Simulation summary

Ba$_4$Br$_4$Ir (space group C2/m) by r2SCAN+rVV10 -> mean net atomic charge of Ba from Bader analysis 1.32 e, mean net atomic charge of Ir from Bader analysis -1.99 e, mean net atomic charge of Br from Bader analysis -0.82 e
TaFe5Al4 (space group P4/mmm) by r2SCAN meta-GGA -> mean net atomic charge of Ta from Bader analysis 0.92 e, mean net atomic charge of Fe from Bader analysis -1.38 e, mean net atomic charge of Al from Bader analysis 1.50 e
Ga$_2$Ru$_3$Ti (space group P4/mmm) by r2SCAN meta-GGA -> mean net atomic charge of Ti from Bader analysis 1.48 e, mean net atomic charge of Ru from Bader analysis -0.81 e, mean net atomic charge of Ga from Bader analysis 0.48 e
BaO$_{16}$Ta$_6$ (space group Amm2) by r2SCAN meta-GGA -> mean net atomic charge of Ba from Bader analysis 1.63 e, mean net atomic charge of Ta from Bader analysis 3.07 e, mean net atomic charge of O from Bader analysis -1.25 e
BiO$_4$Pm (space group C2/c) by r2SCAN meta-GGA -> mean net atomic charge of Pm from Bader analysis 2.27 e, mean net atomic charge of Bi from Bader analysis 2.56 e, mean net atomic charge of O from Bader analysis -1.21 e
GeTiY (space group P4/nmm) by r2SCAN meta-GGA -> mean net atomic charge of Y from Bader analysis 1.52 e, mean net atomic charge of Ti from Bader analysis 0.76 e, mean net atomic charge of Ge from Bader analysis -2.28 e
Al$_4$MoNi$_{15}$ (space group P4/mmm) by r2SCAN meta-GGA -> mean net atomic charge of Mo from Bader analysis 0.79 e, mean net atomic charge of Ni from Bader analysis -0.59 e, mean net atomic charge of Al from Bader analysis 2.02 e
Sr$_3$(PO$_4$)$_2$ (strontium orthophosphate) (space group Cmce) by r2SCAN meta-GGA -> mean net atomic charge of Sr from Bader analysis 1.68 e, mean net atomic charge of P from Bader analysis 3.85 e, mean net atomic charge of O from Bader analysis -1.59 e
C$_2$Hf$_4$SZn (space group P$\bar{6}$m2) by r2SCAN meta-GGA -> mean net atomic charge of Hf from Bader analysis 1.75 e, mean net atomic charge of Zn from Bader analysis -1.04 e, mean net atomic charge of C from Bader analysis -2.28 e, mean net atomic charge of S from Bader analysis -1.42 e
C10H8N2O2S (space group P-1) by r2SCAN+rVV10 -> mean net atomic charge of C from Bader analysis 0.10 e, mean net atomic charge of H from Bader analysis 0.06 e, mean net atomic charge of O from Bader analysis -1.26 e, mean net atomic charge of N from Bader analysis -0.20 e, mean net atomic charge of S from Bader analysis 1.45 e
Mn(BF$_4$)$_2$ (manganese(II) tetrafluoroborate) (space group Pnma) by r2SCAN+U -> mean net atomic charge of Mn from Bader analysis 1.75 e, mean net atomic charge of B from Bader analysis 2.53 e, mean net atomic charge of F from Bader analysis -0.85 e
CaMg(AsO4)F (space group C2/c) by r2SCAN meta-GGA -> mean net atomic charge of Ca from Bader analysis 1.67 e, mean net atomic charge of Mg from Bader analysis 1.78 e, mean net atomic charge of As from Bader analysis 2.82 e, mean net atomic charge of O from Bader analysis -1.35 e, mean net atomic charge of F from Bader analysis -0.89 e
Cl$_3$GaPb (space group C2/m) by r2SCAN+rVV10 -> mean net atomic charge of Pb from Bader analysis 1.34 e, mean net atomic charge of Ga from Bader analysis 0.74 e, mean net atomic charge of Cl from Bader analysis -0.70 e
Cu$_3$O$_4$Ti (space group Pnnm) by r2SCAN+U -> mean net atomic charge of Cu from Bader analysis 0.80 e, mean net atomic charge of Ti from Bader analysis 2.39 e, mean net atomic charge of O from Bader analysis -1.20 e
Ca$_3$GaSi$_3$ (space group Imm2) by r2SCAN meta-GGA -> mean net atomic charge of Ca from Bader analysis 1.35 e, mean net atomic charge of Ga from Bader analysis -0.61 e, mean net atomic charge of Si from Bader analysis -1.15 e
As$_2$CuLa$_2$O$_2$Pd (space group P$\bar{4}$m2) by r2SCAN meta-GGA -> mean net atomic charge of La from Bader analysis 2.00 e, mean net atomic charge of Pd from Bader analysis -0.30 e, mean net atomic charge of Cu from Bader analysis 0.20 e, mean net atomic charge of As from Bader analysis -0.60 e, mean net atomic charge of O from Bader analysis -1.35 e